First-principles data

crystal  functional  anisotropic Eliashberg Tc with the r2SCAN functional (incl. SOC correction, if any) [K]
antiperovskite InLa3O  anisotropic Eliashberg theory in r2SCAN  0.0